Computed values

Sn2SeS3 (Cm) / DFT-HSE06 / calculated smallest direct gap 2.00 eV / calculated band gap including spin-orbit coupling 1.79 eV / calculated smallest same-k valence-to-conduction gap with SOC 1.95 eV
fcc Pt(100)/tetragonal W2B(001) / r²SCAN+rVV10 / separation work 6.79 J m-2 / shortest nearest-neighbor distance across the interface 2.62 angstrom / contact potential Vc 0.676 eV
orthorhombic Ti3B4(001)/β-Ta2N(10-10) / r²SCAN+rVV10 / separation work 3.47 J m-2 / shortest nearest-neighbor distance across the interface 2.13 angstrom / contact potential Vc -0.668 eV
Fe2MnNi3 (No. 10) / PET-OMat-S (machine-learned potential) (remark: without LO-TO splitting) / highest-frequency Γ mode without LO–TO splitting 277 cm-1
Hf2InN (No. 160) / DFT-r2SCAN / ε1 at 633 nm 3.9 / imaginary dielectric function ε2(633 nm) 18
BiIn2 (No. 139) / r²SCAN+rVV10 / formation energy from the elements 0.06 eV/atom
GeO6SrTe (No. 149) / r²SCAN, harmonic / lowest zone-center optical phonon frequency from r2SCAN (imaginary modes shown as negative) 126 cm-1 / frequency of the top phonon branch at Γ at the r2SCAN level, ignoring LO-TO splitting 715 cm-1 / lowest r2SCAN vibrational frequency among modes that double the unit cell (negative for an imaginary mode) 61 cm-1 / largest imaginary phonon frequency (r2SCAN, given as negative, 0 if none) 0 cm-1 / maximum phonon wavenumber at the r2SCAN level 740 cm-1 / phonon DOS centroid (r2SCAN) 396 cm-1
CsKNbS2Se (No. 2) / r²SCAN+rVV10 / average QTAIM charge of Cs 0.81 e / average QTAIM charge of K 0.84 e / average QTAIM charge of Nb 1.64 e / average QTAIM charge of Se -1.09 e / average QTAIM charge of S -1.10 e
Ge3Ni12Rh (No. 123) / DFT-r2SCAN / Vzz at the Rh nucleus -1.47 ×10²¹ V/m² / EFG asymmetry parameter η at the Rh site 0.00
pyrochlore terbium titanate / DFT-r2SCAN / cell volume per atom 11.8 Å³/atom
K3PrSb2O6 (P-3m1) / DFT-r2SCAN / electron density-of-states effective mass 1.3 m0 / NC (300 K) 3.7e+19 per cm³ / gap to the next-higher conduction band 0.97 eV / mh 1.5 m0 / mdh* 1.5 m0 / hole effective density of states (Nv) at 300 K 4.4e+19 per cm³
Cr2FePd9 (No. 123) / DFT-r2SCAN / formation energy from the elements -0.15 eV/atom
amorphous GaO (atomic ratio Ga:O = 40:60), Ag_i, mean over sites / DFT-r2SCAN (remark: the same calculation in HSE06 failed its lab check; a learned potential made the glass) / (+1/+2) double donor level above the valence band 0.21 eV
Bi2Cl8Hg3S2 (No. 12) / r²SCAN+rVV10 / cv at 298 K 0.260 kJ/(kg K)
HgKO2Rb (No. 107) / DFT-r2SCAN / me* in the ab plane 0.82 m0 / electron mass parallel to the c-axis 3.9 m0
BPd2Pt6 (No. 225) / DFT-r2SCAN (remark: metallic, and in good metals electrons carry most of the heat) / Pugh's ratio B/G 7.52 / longitudinal sound velocity vL 3.96 km/s / speed of sound (transverse waves) 1.33 km/s / average acoustic velocity 1.51 km/s / Debye temperature 185 K / minimum lattice thermal conductivity κ_min 0.62 W/(m K)